## K2GaF5 (I4mm)
r2SCAN+rVV10 results
total magnetic moment: 0.00 μB/formula unit

## BaSr2Mn4Hg2As4 (I4/mmm)
r2SCAN results
total magnetic moment: 0.00 μB/formula unit

## LuCoC2 (Amm2)
RPBE results
total magnetic moment: 0.00 μB/formula unit

## SbTe5 (P2/m)
rev-vdW-DF2 results
total magnetic moment: 0.00 μB/formula unit

## Dy2Hg3 (R-3m)
r2SCAN results
remark: 4f moments left out
total magnetic moment: 0.00 μB/formula unit

## Ca4SbAsO (Pnma)
r2SCAN+rVV10 results
total magnetic moment: 0.00 μB/formula unit

## TiMo2Sb3Te4 (Fmm2)
r2SCAN+rVV10 results
total magnetic moment: 0.00 μB/formula unit

## FeInF6 (P-31c)
r2SCAN+U results
total magnetic moment: 0.00 μB/formula unit

## Ta6Cr2MoCo3 (Immm)
r2SCAN+rVV10 results
remark: another spin order may be lower
total magnetic moment: 3.27 μB/formula unit

## Ba3Al2Ge3 (Cmcm)
r2SCAN results
total magnetic moment: 0.00 μB/formula unit

## Ca5La3Ni2Ti4N12 (Amm2)
r2SCAN results
remark: the magnetic order is undecided
total magnetic moment: 1.05 μB/formula unit

## Zn2Si7P2S (P-4m2)
HSE06 results
total magnetic moment: 0.00 μB/formula unit

## Pt5Ni4 (I4/mmm)
r2SCAN results
total magnetic moment: 5.53 μB/formula unit

## Li3UN3 (P-31m)
PBE results
total magnetic moment: 0.00 μB/formula unit

## SrZrP2 (R-3m)
r2SCAN results
total magnetic moment: 0.00 μB/formula unit

## MnFe7 (Cmmm)
r2SCAN results
remark: another spin order may be lower
total magnetic moment: 17.70 μB/formula unit

## Sc6SiBi2 (P-62m)
r2SCAN results
total magnetic moment: 3.86 μB/formula unit

## Hf3SnO8 (P2)
r2SCAN results
total magnetic moment: 0.00 μB/formula unit

## HfTaV2Ge2 (P4mm)
r2SCAN results
total magnetic moment: 0.00 μB/formula unit

## CsRbTi4V6O24 (R-3)
r2SCAN+U results
total magnetic moment: 0.00 μB/formula unit

## BaMg2P2 (P-3m1)
HSE06 results
total magnetic moment: 0.00 μB/formula unit

## RbFe2S3 (Cmcm)
PBEsol results
remark: other calculations of this phase find no net moment
total magnetic moment: 0.81 μB/formula unit

## GdZnPO (R-3m)
r2SCAN results
total magnetic moment: 0.00 μB/formula unit

## Mn3Ni7Ge2 (I4/mmm)
r2SCAN results
total magnetic moment: 15.45 μB/formula unit